Q: What does r2SCAN give for Ta₂VB₆ (tantalum vanadium boride) (#191)?
A: The density of electronic states at ε_F is 0.33 per eV per atom.

Q: What does r2SCAN give for TiVPt2 (P4/mmm)?
A: The density of electronic states at ε_F is 0.51 per eV per atom.

Task: estimate the r2SCAN result for GdY₃Au₄ intermetallic (#6).
Answer: density of electronic states at ε_F 0.75 per eV per atom

Task: estimate the r2SCAN result for MgRuGe (magnesium ruthenium germanide) (#129).
Answer: density of electronic states at ε_F 0.31 per eV per atom